Simulation summary

Crystal & Space group & Theory & Result \\
\hline
WZr₄N₄ & I4/m & r²SCAN & cell volume (Z = 2) 227.9 Å³; volume per atom 12.66 Å³ \\
Nb₃SI₇ & P2₁/c & r2SCAN+rVV10 & cell volume (44 atoms) 1514 Å³ \\
NaAlSbH & P63mc & PBEsol & cell volume (8 atoms) 175.5 Å³ \\
ZnY₂Ge₂ & P4/mbm & r²SCAN & cell volume (10 atoms) 211.7 Å³ \\
VSiN₂ & R3̄m & r²SCAN & cell volume (hexagonal axes) 101.4 Å³; number of atoms in the cell 12 \\
V₂Cs₂TeSSe₄ & P1 & PET-MAD-S 1.6 (machine-learned potential) & cell volume 315.4 Å³; number of formula units Z 1; volume per atom 31.54 Å³ \\
MnLiPO₅ & R32 & r2SCAN+U & cell volume (hexagonal axes) 487.2 Å³; number of atoms in the cell 48; volume per atom 10.15 Å³ \\
ScSb₃S₂Se₂Te₂ & Cm & r2SCAN+D3(BJ) & cell volume 560.2 Å³; number of formula units Z 2 \\